Computed values

Compound & Symmetry & System & Functional & Result \\
\hline
Rb3KVCl6 & R-3c & - & r²SCAN+U+rVV10 shifted to the HSE06 gap & n_⊥c (λ = 589 nm) 1.65; index of refraction for c-polarized light (589 nm) 1.66 \\
TiNb3Mo & Cm & - & r²SCAN & 450 nm reflectance 55 %; 550 nm reflectance 57 %; 633 nm reflectance 60 %; 650 nm reflectance 61 % \\
Sc4SiS2 & Cmcm & - & r²SCAN & ρλ figure of merit along the worst transport axis 30.2 ×10⁻¹⁶ Ω m² \\
LaAu4Ge2 & P42/mnm & - & r²SCAN & DOS(E_F) 0.39 per eV per atom \\
Ni3PdP2 & P-62m & - & r²SCAN & net magnetic moment μ 0.00 μB/atom \\
Sc8P4SeS3 & Fmm2 & - & PBEsol & V/N 17.9 Å^3/atom \\
LaY2Sb2 & P4/mbm & - & r²SCAN+rVV10 & density of states at the Fermi level with spin-orbit coupling 0.39 per eV per atom \\
Na5Dy4Si4O16F & I-4 & at 300 K & r²SCAN & lattice thermal conductivity along the a axis 1.5 W/m·K; κ_lat (b axis) 1.5 W/m·K; lattice thermal conductivity κ_l in the c direction 2.1 W/m·K \\